LaFI2 (P63/mmc, No. 194) was studied in HSE06+D3, where its unit cell volume (8 atoms) equals 255.5 Å³.
hafnium(IV) silicate (F-43m, No. 216) was studied in r2SCAN+SOC, where its unit cell volume (Z = 4) equals 550.3 Å³ and its volume per atom equals 22.93 Å³.
Within PBE+D3(BJ), CsGeBr2Cl (Cm) is found to have a unit cell volume (10 atoms) of 332.5 Å³ and a volume per atom of 33.25 Å³.
Within PBEsol, CuNa5Sb2 (R-3m, No. 166) is found to have a unit cell volume (hexagonal axes) of 627.4 Å³ and a number of formula units Z of 3.
δ-titanium(II) hydride was studied in PBE, where its unit cell volume (12 atoms) equals 86.40 Å³ and its volume per atom equals 7.200 Å³.
Zn2Ba4N2AsP (Pm, No. 6) was studied in HSE06, where its unit cell volume (Z = 1) equals 256.3 Å³ and its volume per atom equals 25.63 Å³.
Within revPBE+D3, CoP3 (Im-3) is found to have a unit cell volume of 437.4 Å³, a number of formula units Z of 8 and a volume per atom of 13.67 Å³.
Within r2SCAN+U+rVV10, MoAg2Cl6 (R-3, No. 148) is found to have a unit cell volume (hexagonal axes, 27 atoms) of 617.8 Å³.
SnGeTi2O8 (P3, No. 143) was studied in r2SCAN, where its unit cell volume equals 273.0 Å³ and its number of formula units Z equals 1.
AlInPAs (P3m1, No. 156) was studied in LAK, where its unit cell volume equals 100.1 Å³, its number of atoms in the cell equals 4 and its volume per atom equals 25.03 Å³.
Within r2SCAN, NbMg2N3 (C2/c, No. 15) is found to have a unit cell volume (24 atoms) of 294.2 Å³.
Within HSE03, Nb4TiTaSi4 (P4/m, No. 83) is found to have a unit cell volume of 155.2 Å³ and a number of formula units Z of 1.
Within r2SCAN, Cu2RhBa (R3m, No. 160) is found to have a unit cell volume (hexagonal axes) of 261.4 Å³ and a number of atoms in the cell of 12.
Nb2VCN2 (Amm2, No. 38) was studied in AM05, where its unit cell volume equals 122.3 Å³ and its number of atoms in the cell equals 12.
Within r2SCAN, alpha-Cu4BaS3 is found to have a unit cell volume of 584.3 Å³ and a number of atoms in the cell of 32.
Within PBEsol, Au2ScMgSi2 (P-6m2, No. 187) is found to have a unit cell volume of 103.0 Å³ and a number of atoms in the cell of 6.
Within SCAN, cubic barium metastannate (Pm-3m, No. 221) is found to have a unit cell volume (Z = 1) of 70.35 Å³.
BaFeGe (Pnma) was studied in PBE, where its unit cell volume equals 320.5 Å³, its number of atoms in the cell equals 12 and its volume per atom equals 26.71 Å³.
Within HISS, HgSn3Te3Se (Amm2) is found to have a unit cell volume (Z = 2) of 505.2 Å³.
Within vdW-DF3-opt2, dicopper telluride (P21/c, No. 14) is found to have a unit cell volume of 211.3 Å³ and a number of atoms in the cell of 12.
Within PET-OMat-S (machine-learned potential), hexagonal rhenium diboride is found to have a unit cell volume (6 atoms) of 55.01 Å³.
CoMgSrF6 (P-31c, No. 163) was studied in r2SCAN+U, where its unit cell volume equals 251.8 Å³ and its number of atoms in the cell equals 18.
C15 Al2Ca was studied in PET-MAD-S 1.6 (machine-learned potential), where its unit cell volume (Z = 8) equals 511.2 Å³ and its volume per atom equals 21.30 Å³.
Ti8Ga2C4Bi3 (R3m, No. 160) was studied in r2SCAN, where its unit cell volume (hexagonal axes) equals 1793 Å³ and its number of atoms in the cell equals 102.
Ni2In2Bi (P3m1) was studied in PBE, where its unit cell volume (10 atoms) equals 200.9 Å³.
Within PBE, NiCo2Al2 (P3m1) (remark: doubtful) is found to have a unit cell volume of 66.20 Å³, a number of formula units Z of 1 and a volume per atom of 13.24 Å³.
WCo (Pmma) was studied in MACE-MPA-0 (machine-learned potential), where its unit cell volume equals 51.67 Å³, its number of formula units Z equals 2 and its volume per atom equals 12.92 Å³.
Within r2SCAN, AgMgSeSO6 (Cm, No. 8) is found to have a unit cell volume (Z = 2) of 283.6 Å³.
MoCdCsF6 (Imma, No. 74) was studied in r2SCAN+U, where its unit cell volume (36 atoms) equals 680.4 Å³.
Within revPBE+U, TiZrPbSnO6 (R3m, No. 160) is found to have a unit cell volume (hexagonal axes, 30 atoms) of 426.8 Å³.
C14H16N2O6Zn (P21/c, No. 14) was studied in r2SCAN+rVV10, where its unit cell volume (78 atoms) equals 695.8 Å³.
Within r2SCAN, Cs3VO10S2 (P2/c, No. 13) is found to have a unit cell volume (64 atoms) of 1272 Å³.